When Ta₈WRe₃Au₁₂ in #99 is calculated with DFT-r2SCAN, the total spin moment is 0.00 μB per formula unit.

We ran DFT-PBEsol on TiWCo₅RuAl₄ in #47 (remark: another spin order may be lower) and found that its total spin moment is 2.45 μB per formula unit.

When Sc₆Pd₁₆Ge₇ in #225 is calculated with DFT-r2SCAN, the total spin moment is 0.00 μB per formula unit.

When MnFe5B3 in I4/mcm is calculated with DFT-r2SCAN, the total spin moment is 12.03 μB per formula unit.

When NaCaY₂F₉ in #139 is calculated with r2SCAN0, the total spin moment is 0.00 μB per formula unit.

We ran DFT-r2SCAN on orthorhombic tungsten monophosphide and found that its total spin moment is 0.00 μB per formula unit.

We ran r2SCAN+U on NaPuCl₅ in #15 and found that its total spin moment is 4.00 μB per formula unit.

We ran DFT-r2SCAN on CaC₅ in #65 and found that its total spin moment is 0.00 μB per formula unit.